According to rMS-RPBEl, the (110) surface of Zr2NbIn (P4/mmm) (9.9 Å film) has a work function of 4.1 eV.
According to r²SCAN+rVV10, In5NaTe8 (I-4m2, no. 119) has a net magnetic moment μ of 0.0 μB per atom.
At the r²SCAN with HSE06 band edges level, the calcium vacancy in Hf4Ca3SrO12 (Pm, no. 6) (site multiplicity 1, Wyckoff letter b, coordinates 0.5, 0.5, 0.41) shows a PL band width W(300 K) for electron capture by the -1 state of 0.69 eV.
According to r2SCAN, Ba3HfTi2O9 (P-3m1) has a ratio of bulk to shear moduli (K/G) of 1.55, a longitudinal sound velocity vL of 6.90 km s⁻¹, a transverse wave speed cT of 4.06 km s⁻¹, an average speed of sound of 4.50 km s⁻¹, a Debye temperature θD of 566 K and a κL,min of 1.5 W/(m K).
At the r2SCAN level, NbSmNaKO5 (P4/nmm, no. 129) shows a specific heat at constant volume at 298 K of 0.469 J g⁻¹ K⁻¹.
According to r²SCAN+D4, HgP4(0001) (P-3m1, no. 164) has an E_vac − E_VBM of 5.3 eV.
According to r2SCAN, AlMgBa2 (Imm2, no. 44) has a normalized volume derivative of the magnetic moment, (V/M)(dM/dV) of 2.81 and a bulk modulus of 19.8 GPa.
According to HSE06, paradamite (Zn2AsO5H) has an ε_inf of 3.00, an optical index n of 1.73, an optical birefringence of 0.059, a reflectivity below the band gap of 0.072 and an electronic polarisability of 9.90 Å³ per formula unit. When Zn2AsO5H (P-1) is measured, the refractive index is 1.771 (paradamite, at 589 nm). When Zn2AsO5H (adamite, Pnnm) is measured, the size of the birefringence is 0.049 (at 589 nm).
According to r2SCAN, GaAuBa (P213, no. 198) has an upper limit of the phonon spectrum of 201 cm⁻¹, a phonon band centre of 100 cm⁻¹, a Debye characteristic temperature from the first moment of the phonon spectrum of 191 K, a largest gap in the vibrational density of states (VDOS) of 66 cm⁻¹, a zero-point energy of 18.5 meV/atom and a specific heat at constant volume at 298 K of 0.181 J g⁻¹ K⁻¹.
At the HSE06 level, Ta on Hf's site next to a vacancy of Zr in HfZrO4 (Pc) (an ordered alloy) (remark: Ta_Hf–v_Zr can rearrange into a lower defect) shows a magnetic moment (q = -1) of 0 Bohr magnetons, a magnetic moment (q = -3) of 0 Bohr magnetons and a magnetic moment (q = -4) of 1 Bohr magnetons.
According to r2SCAN, CaY4Se5 (R-3m) has a volume per atom of 24 Å³ per atom.
At the SevenNet-l3i5 (machine-learned potential) level, HfSe (P-6m2, no. 187) shows an E_form of -1.2 eV per atom.
At the HSE06 level, CsAsTeO6 (P312, no. 149) shows a computed E_gap of 4.8 eV.
At the r²SCAN+rVV10 with HSE06 band edges level, a magnesium-on-yttrium substitution in GaYS3 (Ama2, no. 40) (optimal growth conditions for forming the defect) shows a formation energy for EF in the middle of the band gap of 0.31 eV.
At the r2SCAN level, Na3LiB2F10 (C2/m) shows an orientationally averaged electronic relative permittivity εr,∞ of 1.720 and a n∞ (orientational average) of 1.312.
At the r²SCAN+U level, Co2Ni3Li5O10 (P-1, no. 2) shows a principal EFG component Vzz at the Co site of -16.2 ×10²¹ V/m², a ηQ(Co) of 0.19, a magnitude of the Co quadrupole coupling constant of 165 MHz and a highest-frequency Co NQR line of 35.1 MHz.